Simulation summary

Co₂Hf₂Ni₅ (No. 12) / DFT-r2SCAN / energy above hull (E_hull) 43 meV per atom / cohesive energy of the solid 5.41 eV atom⁻¹ / electronic density of states at the Fermi level N(EF) 0.64 per eV per atom / bare electronic specific heat coefficient γ 13.68 mJ/(mol K²) / calculated density 11.28 g/cm³ / E_form (SOC) -0.368 eV atom⁻¹
CuNb₆V (No. 139) / DFT-r2SCAN / energy above hull (E_hull) 99 meV per atom / cohesive energy of the solid 5.81 eV atom⁻¹ / electronic density of states at the Fermi level N(EF) 0.87 per eV per atom / bare electronic specific heat coefficient γ 16.32 mJ/(mol K²) / calculated density 8.28 g/cm³
ScTi2ZnN (P4/mmm) / DFT-r2SCAN / energy above hull (E_hull) 45 meV per atom / cohesive energy of the solid 4.93 eV atom⁻¹ / electronic density of states at the Fermi level N(EF) 0.48 per eV per atom / bare electronic specific heat coefficient γ 5.65 mJ/(mol K²) / calculated density 4.99 g/cm³
Cu₂Sc₃ (No. 127) / DFT-r2SCAN / energy above hull (E_hull) 68 meV per atom / cohesive energy of the solid 4.14 eV atom⁻¹ / electronic density of states at the Fermi level N(EF) 0.98 per eV per atom / bare electronic specific heat coefficient γ 11.60 mJ/(mol K²) / calculated density 4.59 g/cm³
Cs₂EuO₁₂V₄ (No. 123) / DFT-r2SCAN / energy above hull (E_hull) 14 meV per atom / cohesive energy of the solid 5.67 eV atom⁻¹ / electronic density of states at the Fermi level N(EF) 0.42 per eV per atom / bare electronic specific heat coefficient γ 18.8 mJ/(mol K²) / calculated density 3.96 g/cm³
CaGaZn (No. 62) / DFT-r2SCAN / energy above hull (E_hull) 5 meV per atom / cohesive energy of the solid 2.62 eV atom⁻¹ / electronic density of states at the Fermi level N(EF) 0.45 per eV per atom / bare electronic specific heat coefficient γ 3.18 mJ/(mol K²) / calculated density 4.69 g/cm³
CRh₃Yb (No. 221) / DFT-r2SCAN / energy above hull (E_hull) 0.0 meV per atom / cohesive energy of the solid 5.63 eV atom⁻¹ / electronic density of states at the Fermi level N(EF) 1.44 per eV per atom / bare electronic specific heat coefficient γ 16.95 mJ/(mol K²) / calculated density 11.62 g/cm³
Bi₂Sr (No. 63) / r2SCAN+rVV10 / energy above hull (E_hull) 0.0 meV per atom / cohesive energy of the solid 3.07 eV atom⁻¹ / electronic density of states at the Fermi level N(EF) 0.29 per eV per atom / bare electronic specific heat coefficient γ 2.04 mJ/(mol K²) / calculated density 8.41 g/cm³ / E_form (SOC) -0.727 eV atom⁻¹
La₄NiPt₃ (No. 25) / DFT-r2SCAN / energy above hull (E_hull) 6 meV per atom / cohesive energy of the solid 5.69 eV atom⁻¹ / electronic density of states at the Fermi level N(EF) 0.74 per eV per atom / bare electronic specific heat coefficient γ 14.00 mJ/(mol K²) / calculated density 10.06 g/cm³ / E_form (SOC) -0.989 eV atom⁻¹
CuNi₃ (No. 187) / DFT-r2SCAN / energy above hull (E_hull) 37 meV per atom / cohesive energy of the solid 4.43 eV atom⁻¹ / electronic density of states at the Fermi level N(EF) 0.85 per eV per atom / bare electronic specific heat coefficient γ 8.04 mJ/(mol K²) / calculated density 9.24 g/cm³
Pt₅Si₂Sr (No. 71) / DFT-r2SCAN / energy above hull (E_hull) 4 meV per atom / cohesive energy of the solid 5.82 eV atom⁻¹ / electronic density of states at the Fermi level N(EF) 0.31 per eV per atom / bare electronic specific heat coefficient γ 5.84 mJ/(mol K²) / calculated density 13.62 g/cm³ / E_form (SOC) -0.843 eV atom⁻¹
Mg2Ir3P (R-3m) / DFT-r2SCAN / energy above hull (E_hull) 24 meV per atom / cohesive energy of the solid 5.21 eV atom⁻¹ / electronic density of states at the Fermi level N(EF) 0.39 per eV per atom / bare electronic specific heat coefficient γ 5.58 mJ/(mol K²) / calculated density 11.96 g/cm³ / E_form (SOC) -0.500 eV atom⁻¹